Calculated properties

copper manganese germanide Cu<sub>2</sub>MnGe [I4/mmm] | DFT-r2SCAN | second-highest principal plasma energy divided by the highest 0.98 | solar absorption efficiency of a flat surface 33 % | daylight transmittance at a film thickness of 10 nm 28 % | −ε<sub>1</sub>/ε<sub>2</sub> at 555 nm 0.39 | R at 555 nm 58 % | polarization contrast in reflectance at 555 nm 18 points
intermetallic ScCu<sub>2</sub> [I4/mmm] | DFT-r2SCAN | second-highest principal plasma energy divided by the highest 1 | solar absorption efficiency of a flat surface 49 % | daylight transmittance at a film thickness of 10 nm 29 % | −ε<sub>1</sub>/ε<sub>2</sub> at 350 nm 0.00 | R at 350 nm 39 % | polarization contrast in reflectance at 350 nm 8 points